{"formula": "fcc cobalt", "xc": "rSCAN", "unit cell volume [Å³]": 43.34, "number of atoms in the cell": 4, "volume per atom [Å³]": 10.83}
{"formula": "WRu2Co", "sg": "P4/mmm", "xc": "PBEsol", "volume of the unit cell (Z = 1) [Å³]": 52.22, "volume per atom [Å³]": 13.05}
{"formula": "ScTa3N6", "sg": "Pmc21", "xc": "r2SCAN", "unit-cell volume (Z = 2) [Å³]": 203.6}
{"formula": "RuCoPt₃Al₅", "sg": "Amm2", "xc": "PBE", "unit cell volume [Å³]": 276.4, "number of atoms in the cell": 20}